r2SCAN+rVV10 run on Hg3AsSe4Br (P6_3mc, #186) finished: mean Bader atomic volume of mercury = 25.0 Å3, mean Bader atomic volume of arsenic = 24.8 Å3, mean Bader atomic volume of selenium = 28.1 Å3, mean Bader atomic volume of bromine = 34.4 Å3
r2SCAN run on Tl2GeO3 (P2_12_12_1, #19) finished: mean atomic volume = 19 Å3/atom
r2SCAN run on FeAsO (P21/c) finished: 3d-projected electron count per Fe site in the occupied bands = 6.4, Fe 3d-band center vs. E_F (occupied states) = -2.99 eV, 4s-projected electron count per As site in the occupied bands = 1.6, As 4s-band center vs. E_F (occupied states) = -10.97 eV, 4p-projected electron count per As site in the occupied bands = 3.0, As 4p-band center vs. E_F (occupied states) = -4.01 eV
r2SCAN run on Sc2BiTe (P63/mmc), (10-10) surface finished: surface energy per unit area = 0.6 J/m²
PBE0 run on SrCuTeF (P4/nmm) finished: computed smallest direct gap = 3.261 eV
RPBE run on tetragonal CsAuBr3 perovskite (I4/mmm, #139) finished: formation energy = -0.9 eV per atom
HSE06 run on KGdZnS3 (Cmcm, #63) finished: computed electronic band gap = 3.6 eV
PBEsol run on InAl2B2N5 (Imm2, #44), +3% strain applied along the [001] axis finished: lowest optical-branch frequency at the BZ center (negative for an imaginary mode) = 128.5 cm⁻¹
PBEsol run on Co2CuAl2 (I4/mmm, #139) finished: isotropic aggregate V_S = 3.270 km/s, elastic Debye temperature θ_D = 477.4 K
PBEsol run on Mg5CrNi2O8 (P4/mmm, #123) finished: lowest optical-branch frequency at the BZ center (negative for an imaginary mode) = 142.5 cm⁻¹
r2SCAN+rVV10 run on NiSc7Br12 (R-3), (11-20) surface, ending in Br over Br, Br and Sc finished: surface energy per unit area = 0.3 J/m²
PBEsol+DMFT at 600 K with a fixed double counting, paramagnetic run on La2Co15Ni2 (R-3m), double counting: fixed, bands: pbesol, kelvin: 600 finished: computed paramagnetic-phase band gap from dynamical mean-field theory = 0.0 eV, DFT+DMFT mass enhancement factor = 2.20, Sommerfeld coefficient γ per formula unit from DMFT = 363.2 mJ/(mol K²), largest PM-state long-lived site magnetic moment along one axis calculated with DMFT = 0.83 μB, largest equal-time local moment along one axis in DMFT = 1.62 μB